First-principles data

rutile NbO$_2$ by r2SCAN meta-GGA -> cell volume 70.62 Å³, number of atoms in the cell 6, volume per atom 11.77 Å³
double perovskite Ba$_2$InSbO$_6$ by r2SCAN+rVV10 -> conventional cell volume (40 atoms) 564.4 Å³
tantalum vanadium hydride TaVH$_4$ (P3m1, #156) by r2SCAN meta-GGA -> unit cell volume (6 atoms) 42.18 Å³, volume per atom 7.030 Å³
Ag$_2$SbS$_3$ (Imm2, #44) by HSEsol (remark: doubtful: it relaxed to a cell whose proportions differ from the given one's by over 8%) -> unit-cell volume 283.3 Å³, number of formula units Z 2, volume per atom 23.61 Å³
Ru-Rh compound RuRh (P$\bar{6}$m2, #187) by r2SCAN meta-GGA -> volume of the conventional unit cell (Z = 1) 27.20 Å³
Au3PSSe3 (Cm) by DFT (PBEsol) -> cell volume V 361.7 Å³, number of atoms in the cell 16
MgHf4In5 (P4/mmm) by r2SCAN+D3(BJ) -> unit cell volume 211.8 Å³, number of formula units Z 1
PbH2S2 (P-3m1) by DFT-LDA -> unit cell volume 96.93 Å³, number of atoms in the cell 5, volume per atom 19.39 Å³
tantalum rhenium sulfide TaReS$_4$ (P$\bar{6}$m2, #187) by r2SCAN+rVV10 -> unit cell volume 111.8 Å³, number of formula units Z 1
barium aluminum niobium oxide Ba$_2$AlNbO$_6$ (P4/mmm, #123) by HSE06 hybrid DFT -> unit cell volume 127.5 Å³, number of formula units Z 1
NaV$_2$O$_4$F (Pmmn, #59) by HSE06 hybrid DFT -> cell volume 208.3 Å³, number of formula units Z 2, volume per atom 13.02 Å³
lithium gadolinium chloride LiGdCl$_4$ (I4$_1$/a, #88) by r2SCAN+rVV10 -> unit cell volume 541.9 Å³, number of atoms in the cell 24